Computed values

1. Y(SeO3)F in P21/m, H_i center: r2SCAN with HSE06 band edges (+1/0) donor level above the valence band 2.71 eV, (+1/0) donor level below the conduction band 2.78 eV, (0/−1) acceptor level above the valence band 3.13 eV, (0/−1) acceptor level below the conduction band 2.37 eV
2. anti-K2NiF4-type Ca4Sb2O, V_Ca center, 4c lattice site at (0, 0.5, 0) in reduced coordinates: HSE06 hybrid DFT (0/−1) acceptor level above the valence band 0.01 eV, (0/−1) acceptor level below the conduction band 1.53 eV, (−1/−2) double acceptor level above the valence band 0.05 eV, (−1/−2) double acceptor level below the conduction band 1.49 eV
3. monoclinic ZrO2, Mo_i center: HSE06 hybrid DFT (remark: further charges may be stable) (+3/+2) triple donor level above the valence band 2.88 eV, (+3/+2) triple donor level below the conduction band 2.37 eV, (+2/+1) double donor level above the valence band 3.32 eV, (+2/+1) double donor level below the conduction band 1.94 eV, (+1/0) donor level above the valence band 4.23 eV, (+1/0) donor level below the conduction band 1.03 eV
4. CsSbF4 in Pbam, Te_Sb center, on the 4g position, fractional coordinates 0.03, 0.37, 0: r2SCAN with HSE06 band edges (remark: further charges may be stable) (+1/−1) transition level above the valence band 3.17 eV, (+1/−1) transition level below the conduction band 2.67 eV